DFT results

Compound; Space group; Method; Vibrational entropy (50 K) [J/(mol K)]; Vibrational entropy (100 K) [J/(mol K)]; Vibrational entropy (200 K) [J/(mol K)]; Vibrational entropy (298 K) [J/(mol K)]; Vibrational entropy (600 K) [J/(mol K)]; Vibrational entropy (1000 K) [J/(mol K)]
Fe5B2P; I4/mcm; r2SCAN; 4.8; 32.0; 101.6; 160.8; 284.8; 383.2
AlIrBr6; C2; r2SCAN+rVV10; 40.8; 110.4; 219.2; 292.0; 427.2; 528.0